First-principles data

formula & symmetry & functional & effective longitudinal optical phonon frequency [meV] \\
\hline
LiDyS$_{2}$ & R-3m, #166 & r²SCAN & 43 \\
ordered SnSe$_{0.5}$S$_{0.5}$ & Pmn2$_{1}$, #31 & r²SCAN+rVV10 and r²SCAN & 26 \\
In2Ta3Cl9 & C2/m & r²SCAN+rVV10 and r²SCAN & 16 \\
MgCd$_{2}$O$_{3}$ & Cc, #9 & r²SCAN & 60 \\
Mg2CoH5 & P4/nmm & r²SCAN & 45 \\
pyrite-type CdS$_{2}$ & - & r²SCAN & 25 \\